* cubic CaCuBi (F-43m): GGA-PBEsol bulk modulus 55 GPa
* tetragonal AlInP₂(100) [zincblende (110)]/tetragonal InGaAs₂(100) [zincblende (110)] interface, fit 2: r2SCAN+rVV10 work of separation 1.83 J/m², shortest distance across 2.39 Å, interface dipole -0.01 eV
* rhombohedral Zn₂SSe (R3m), -1% biaxial strain parallel to (0001): r2SCAN-L volume 21.0 Å³/atom
* monoclinic Ba₃Mn₂NbO₉ (C2/m): r2SCAN+U nearest neighbours (Mn–O) 1.94 Å, nearest neighbours (Nb–O) 1.97 Å, nearest neighbours (Ba–O) 2.76 Å
* Fd-3m TiW(111) [bcc (111)] on P63/mmc YSF(0001): r2SCAN+rVV10 shortest distance across 1.94 Å, interface dipole -1.01 eV
* monoclinic Na₂Li₂CeO₄ (C2/m): r2SCAN + spin-orbit coupling valence spin splitting 0.00 meV, valence spin splitting coefficient α 0.00 eV Å, conduction spin splitting 0.00 meV, conduction spin splitting coefficient α 0.00 eV Å
* tetragonal Mn₃Rh (I4/mmm): r²SCAN field gradient Vzz (Rh) 1.36 ×10²¹ V/m², field gradient's asymmetry (Rh) 0.99
* Fd-3m La2Hf2O7(110) on R3m GeTe(11-20): r2SCAN+rVV10 work of separation 0.53 J/m², shortest distance across 1.85 Å, interface dipole -1.31 eV
* trigonal HfTi₂TaN₄ (P-3m1): r²SCAN net magnetic moment 0.00 μB/atom
* orthorhombic HfZr₂Ni₄Ge₄ (Immm): r²SCAN states at the Fermi level per eV per atom of its element (Hf 5d) 0.28, states at the Fermi level per eV per atom of its element (Zr 4d) 0.35, states at the Fermi level per eV per atom of its element (Ni 3d) 0.42, states at the Fermi level per eV per atom of its element (Ge 4s) 0.014, states at the Fermi level per eV per atom of its element (Ge 4p) 0.16
* KCrO3F (P1): r²SCAN electron mass (at 17° from a) 6.0 m_e, electron mass (at 21° from the normal to the ac plane) 7.9 m_e, electron mass (at 19° from c) 11 m_e
* orthorhombic ZnAlNS (Pca2₁): r²SCAN bulk modulus 130 GPa
* triclinic C₂₀H₃₂O₂Si₄ (P-1): r2SCAN+rVV10 field gradient Vzz (O) 9.06 ×10²¹ V/m², field gradient's asymmetry (O) 0.11, quadrupole coupling size (O) 5.61 MHz, highest NQR line (O) 1.68 MHz
* stannite Ag2CdGeSe4 (I-42m), Ge on Cd's site, in the growth that favours it most: r2SCAN+rVV10 with HSE06 band edges formation energy with Fermi level in mid gap 0.61 eV
* tetragonal Ag₃AlTe₄ (I-42m): r2SCAN+rVV10 mean Bader basin volume (Ag) 24.4 Å³, mean Bader basin volume (Al) 8.6 Å³, mean Bader basin volume (Te) 40.2 Å³
* tetragonal LaNiIn₅ (P4/mmm): r²SCAN reflectance (450 nm) 63 %, reflectance (550 nm) 65 %, reflectance (633 nm) 65 %, reflectance (650 nm) 65 %
* monoclinic Pb₂Ge(SeO₃)₄ (P2₁/c): r²SCAN field gradient Vzz (Pb) -12.7 ×10²¹ V/m², field gradient's asymmetry (Pb) 0.39, field gradient Vzz (Ge) 2.47 ×10²¹ V/m², field gradient's asymmetry (Ge) 0.56, quadrupole coupling size (Ge) 11.7 MHz, highest NQR line (Ge) 1.90 MHz
* orthorhombic SrNiUSe₃ (Cmcm): r2SCAN shifted to the HSE06 gap refractive index at 589 nm (along a) 3.15, refractive index at 589 nm (along b) 3.01, refractive index at 589 nm (along c) 2.76
* cubic trimolybdenum silicide (100)/rhombohedral CaMgC₂O₆(10-14) interface: r2SCAN+rVV10 shortest distance across 2.30 Å, interface dipole 1.23 eV
* Zn2Sc2O5 (R3m): r²SCAN mean electron effective mass 0.78 m_e
* monoclinic La₈Zn₂Si (C2/m): r²SCAN elastic constant (C46) -1.9 GPa
* tetragonal RbIrCdIn₂ (P4/mmm): r²SCAN resistivity times mean free path along worst axis 63.8 ×10⁻¹⁶ Ω m²
* monoclinic AgCu₂ (Cm), Cu_Ag⁰ (site 1 of 3), Cu-rich limit, 36-atom supercell: MACE-MPA-0 (machine-learned potential) formation energy 0.32 eV
* hexagonal AgAlO₂ (silver aluminate) (P6₃/mmc), +2% biaxial strain parallel to (0001), zero out-of-plane strain: r2SCAN0 computed smallest direct gap 5.181 eV
* Ba3Se2Te (P-3m1): GGA-PBEsol lowest optical phonon at the zone centre (negative if imaginary) 58.80 cm⁻¹, mean electronic relative permittivity 5.822, mean lattice thermal conductivity at 300 K 4.582 W/(m K), lattice thermal conductivity across the c axis at 300 K 4.385 W/(m K), lattice thermal conductivity along the c axis at 300 K 4.973 W/(m K), mean lattice thermal conductivity at 300 K with a single isotope of each element 4.660 W/(m K)
* cubic Yb₂CdS₄ (Fd-3m): rVV10 formation energy -1.44 eV/atom
* tetragonal Mn₃Co (P4/mmm): r2SCAN + spin-orbit coupling orbital moments (spins along c, Co) 0.048 μB, orbital moments (spins along a, Co) 0.049 μB
* cubic Ba₂AuBi (Fm-3m): r2SCAN+rVV10 bulk modulus 35 GPa
* Nb₂AlC on a beryllium telluride (110) substrate: r2SCAN with HSE06 band edges (remark: this method failed its lab check) electron barrier 1.85 eV, hole barrier 0.56 eV
* monoclinic Ca₃Ir₂B (C2/c): r²SCAN states at the Fermi level per eV per atom of its element (Ca 3d) 0.24, states at the Fermi level per eV per atom of its element (Ir 5d) 0.27, states at the Fermi level per eV per atom of its element (B 2p) 0.39
* rhombohedral WMo₃ (R-3m): r²SCAN permittivity at 633 nm (ε1) 4.7, permittivity at 633 nm (ε2) 32
* triclinic Sr₃CaBi₂O₉ (P-1): r²SCAN elastic constant (C44) 47.8 GPa, elastic constant (C55) 57.2 GPa, elastic constant (C66) 41.7 GPa, elastic constant (C14) 4.1 GPa, elastic constant (C15) -2.9 GPa, elastic constant (C16) 10.6 GPa